| crystal | space group | method | result |
|---|---|---|---|
| tetragonal ScLa3 | I4/mmm | DFT-r2SCAN | nearest neighbours (La–La) 3.59 Å; nearest neighbours (La–Sc) 3.59 Å |
| tetragonal GaCuV | I4mm | DFT-r2SCAN | nearest neighbours (Cu–Ga) 2.61 Å; nearest neighbours (V–V) 2.64 Å |
| Ti3IrTe8 | R-3m | r²SCAN+rVV10 | nearest neighbours (Ir–Te) 2.70 Å; nearest neighbours (Ti–Te) 2.76 Å |
| tetragonal AlFe5Si4 | P4/mmm | DFT-r2SCAN | nearest neighbours (Fe–Si) 2.31 Å; nearest neighbours (Fe–Al) 2.46 Å |